DFT results

When VPdGeSi (space group Pmn21) is calculated with PBEsol, the density of electronic states g(E) within roughly 0.2 eV on either side of the Fermi level is 0.744 states/eV per atom, the VRH shear modulus G is 58.98 GPa, the Hill Young's modulus EH is 157.6 GPa, the Poisson's ratio νH in the Hill approximation is 0.336, the polycrystalline longitudinal elastic wave velocity vl is 5.672 km/s and the transverse sound velocity vt of the polycrystalline aggregate is 2.818 km/s. When Sr₂Ti₆O₁₁N₂ (space group Cm) is calculated with r²SCAN, the Ti 3d PDOS per atom integrated over occupied states is 2.0, the DOS-weighted average of E − E_VBM over occupied Ti 3d states is -3.45 eV, the O 2p PDOS per atom integrated over occupied states is 5.0, the DOS-weighted average of E − E_VBM over occupied O 2p states is -3.08 eV, the N 2p PDOS per atom integrated over occupied states is 4.2 and the DOS-weighted average of E − E_VBM over occupied N 2p states is -1.44 eV. We ran r²SCAN+rVV10 on spinel Y₂CdSe₄ and found that its energy above the ground-state hull is 3 meV per atom, its E_coh is 4.74 eV/atom and its crystal density is 5.05 g cm⁻³. We ran r²SCAN+rVV10 on TiPt₂S₂Se₄ (space group P3m1) (pressurized to 0.5 GPa) and found that its incompressibility is 48 GPa. When LiCN (space group Pnma) is calculated with r²SCAN (remark: doubtful: two programs disagree under PBEsol), the lowest zone-centre optic mode frequency (negative when imaginary) is 58.38 cm^-1. When a Ga-on-N antisite defect (GaN) in GaN is calculated with r²SCAN with HSE06 band edges (remark: further charges may be stable), the zero-phonon transition energy for electron capture by the q = +2 defect is 2.04 eV and the mean phonon energy ħω for electron capture at q = +2 is 37 meV. We ran HSE06 on RuP₃O₉ (space group C2/c) and found that its calculated smallest direct band-gap energy Eg,dir is 2.56 eV. When a (113̄) slab of Y₂IrO₆ (space group P2₁/c) is calculated with r²SCAN, the γ_surf is 1.01 J m-2. When Mg₂ZnHg₃Se₃Te₃ (space group Cm) is calculated with r²SCAN, the average electron effective mass is 0.06 m0. When Pm-3m ZrRu(110) on Ia-3 La2O3(110) is calculated with r²SCAN+rVV10 (remark: this method failed a lab check: work of separation), the ideal work of separation is 1.59 J m-2. We ran r²SCAN on ordered Ba₀.₂₅Sr₀.₂₅Ca₀.₅Au (space group R3̄m) and found that its spectral width of the indefinite-permittivity range is 0.00 eV and its mean interband ε″ (800–2500 nm) is 27. We ran r²SCAN+rVV10 on Ti(SO₄)₂·2H₂O (space group P2₁/c) and found that its average net Bader charge per Ti atom is 2.45 e, its average net Bader charge per H atom is 0.68 e, its average net Bader charge per S atom is 4.09 e and its average net Bader charge per O atom is -1.33 e. We ran r²SCAN on Nb₃AsP₆O₂₄ (space group R3) and found that its maximum phonon frequency is 1248 cm^-1, its first moment of the normalized phonon density of states is 492 cm^-1, its Debye temp. (from avg. phonon frequency) is 944 K, its largest frequency gap in the phonon band structure is 244 cm^-1, its zero-point energy (ZPE) is 91.5 meV per atom and its constant-volume specific heat capacity at 298 K is 0.596 J/g·K. When the (010) surface of CaTiO3 (space group Cmcm) (ending in O over Ti2O2, from the bulk band edges) is calculated with r²SCAN, the surface electron affinity χ is 4.16 eV. We ran PBEsol on ordered ScSe₀.₅S₀.₅ (space group P6₃/mmc) (remark: without LO-TO splitting) and found that its ω_max(Γ) is 370 cm^-1. We ran r²SCAN on Mg2Co3P (space group P63/mmc) and found that its average net Bader charge per Mg atom is 1.60 e, its average net Bader charge per Co atom is -0.66 e and its average net Bader charge per P atom is -1.24 e.